Computed values

## tetragonal BiTaO4 [I4_1/a, no. 88]
MACE-MPA-0 (machine-learned potential) results
cell volume V (24 atoms): 327.4 Å³
volume per atom: 13.64 Å³

## tetragonal MgAgAs [P4/nmm, no. 129]
HSE06 results
cell volume V: 114.5 Å³
number of formula units Z: 2

## orthorhombic La2Cu2AlInGa4 [Pmm2, no. 25]
PBEsol results
cell volume V: 193.9 Å³
number of formula units Z: 1
volume per atom: 19.39 Å³

## monoclinic Lu4HfGe2O12 [C2/m, no. 12]
HSE06 results
cell volume V: 445.7 Å³
number of formula units Z: 2
volume per atom: 11.73 Å³

## monoclinic InAl4Sb4As [Cm, no. 8]
PET-MAD-S 1.6+D3(BJ) (machine-learned potential) results
cell volume V: 571.0 Å³
number of formula units Z: 2

## hexagonal CaAgSb [P-6m2, no. 187]
r2SCAN results
cell volume V (9 atoms): 234.5 Å³
volume per atom: 26.06 Å³

## rhombohedral BaSrPdSi [R3m, no. 160]
optB86b-vdW results
cell volume V (hexagonal axes): 409.8 Å³
number of formula units Z: 3
volume per atom: 34.15 Å³

## tetragonal W5Cu [P4/mmm, no. 123]
SevenNet-l3i5 (machine-learned potential) results
cell volume V (Z = 1): 93.72 Å³

## rhombohedral InCrO3 [R3c, no. 161]
r²SCAN+U+rVV10 results
cell volume V (hexagonal axes): 327.6 Å³
number of atoms in the cell: 30

## Cu3Au-type Pt3In
revPBE results
cell volume V (4 atoms): 67.22 Å³
volume per atom: 16.81 Å³

## triclinic In3GaAl2P2As4 [P1, no. 1]
r2SCAN results
cell volume V (Z = 1): 295.2 Å³

## triclinic C10H8Cl2AgI2N2 [P-1, no. 2]
r²SCAN+D3(BJ)-ATM results
cell volume V (Z = 1): 345.3 Å³

## 15R-ZnS
PBE+D3(BJ) results
cell volume V (hexagonal axes): 587.1 Å³
number of atoms in the cell: 30

## rhombohedral ZrNb5N6 [R32, no. 155]
r2SCAN results
cell volume V (hexagonal axes): 398.8 Å³
number of formula units Z: 3

## orthorhombic CrCm2N4 [Pnma, no. 62]
r2SCAN results
cell volume V: 376.9 Å³
number of atoms in the cell: 28
volume per atom: 13.46 Å³

## Zn3Au4Sn [Im-3m]
PBEsol results
cell volume V (Z = 2): 267.2 Å³

## rhombohedral Ag3Au3O4 [R-3m, no. 166]
r2SCAN results
cell volume V (hexagonal axes): 497.4 Å³
number of formula units Z: 3

## ZnCuTeF [P4/nmm]
HSE06 results
cell volume V: 132.0 Å³
number of atoms in the cell: 8
volume per atom: 16.50 Å³

## orthorhombic SO2 [Aea2, no. 41]
HSE06+D3 results
cell volume V: 217.6 Å³
number of formula units Z: 4

## trigonal Ba2CaRuFe2O9 [P-3m1, no. 164]
PBEsol results
cell volume V (15 atoms): 175.7 Å³

## MgCr3VSe8 [R3m]
PET-OMat-S (machine-learned potential) results
cell volume V (hexagonal axes, 39 atoms): 855.5 Å³

## cubic RuSi2 [Fm-3m, no. 225]
SevenNet-0 (machine-learned potential) results
cell volume V (Z = 4): 184.1 Å³

## monoclinic Pt3Pd2 [C2/m, no. 12]
PET-OMAD-S (machine-learned potential) results
cell volume V (Z = 2): 147.7 Å³

## W3ZrSSe7 [P3m1]
PBE+D3(BJ) results
cell volume V: 245.8 Å³
number of atoms in the cell: 12